| Formula | Space group | Method | Remark | Result |
|---|---|---|---|---|
| tetragonal TlMnOSe | P4/nmm | DFT-LDA | another spin order may be lower | magnetic moment 3.77 μB per formula unit |
| orthorhombic TlCu6VO8 | Imm2 | PBE+U | another spin order may be lower | net magnetic moment per formula unit 3.7 μB |
| monoclinic Li3YMn2Zr2N6 | Cm | r2SCAN meta-GGA | - | net moment 0.00 μB per formula unit |
| Cs3LuCl6 | Fm-3m | r2SCAN meta-GGA | - | magnetic moment 0.00 μB/formula unit |